Calculated properties

Calculations on NaNbSeS (P63mc) (at 300 K) with r2SCAN yield a cubic forces at classical thermal displacements percent of harmonic of 15, a four phonon percent of heat carrying phonons scattering of 6 and a tunnelling percent of conductivity of 1.
With r2SCAN, we obtain for Ba2AgIn (P4/mmm) a formation energy of -0.37 eV per atom.
With r2SCAN, we obtain for a (10-11)-oriented Sc4Zn2InGa surface (R-3m) (terminated by a half layer of In, with Sc beneath) a work function of 3.54 eV.
Calculations on substitutional Li on the Mg site in MgB2C2 (Cmce) (site 8f at 0 0.22 0.49) with r2SCAN with HSE06 band edges yield a transition level above valence band (0/-1) of 0.06 eV and a transition level below conduction band (0/-1) of 1.83 eV.
With r2SCAN+rVV10, we obtain for Fr2TlAlCl6 (Fm-3m) a mean Bader basin volume (Fr) of 43.1 Å³, a mean Bader basin volume (Tl) of 28.6 Å³, a mean Bader basin volume (Al) of 4.2 Å³ and a mean Bader basin volume (Cl) of 31.4 Å³.
Calculations on Pd2PtSe6 (C2/m) with r2SCAN+rVV10 yield a resistivity times mean free path along worst axis of 218 ×10⁻¹⁶ Ω m².
Calculations on BaLa2CrO5 (Immm) with r2SCAN+U yield a distance to the next valence band of its spin of 1.23 eV.
With r2SCAN, we obtain for LaY2Pt4 (Immm) a wavelength (dip in reflectance) of 690 nm and a reflectance (dip in reflectance) of 40 %.
Calculations on BaCaPdSi3 (Fmmm) with r2SCAN yield a shear modulus of 35.5 GPa, a Young's modulus of 90.7 GPa, a Poisson ratio of 0.28, a density of 4.32 g/cm³, a hydrostatic bulk modulus of 65.7 GPa and a universal anisotropy index of 0.77.
Calculations on Fm-3m MgO(100) on P4/nmm BaZrN2(001) with r2SCAN+rVV10 yield a work of separation of 0.700 J/m², a shortest distance across of 2.32 Å and an interface dipole of 1.77 eV.
Calculations on CaGaSi (P-6m2) with r2SCAN yield an electrons per atom (filled shells, Ga 4s) of 1.1, a band centre from the Fermi level (filled shells, Ga 4s) of -8.04 eV, an electrons per atom (filled shells, Ga 4p) of 2.7, a band centre from the Fermi level (filled shells, Ga 4p) of -3.65 eV, an electrons per atom (filled shells, Si 3p) of 3.3 and a band centre from the Fermi level (filled shells, Si 3p) of -3.46 eV.
With r2SCAN, we obtain for CuZnP2O7 (P-1) (at 600 K) a frequency below which heat is carried in 100 nm grains (50%) of 70 cm-1 and a frequency below which heat is carried in 100 nm grains (90%) of 287 cm-1.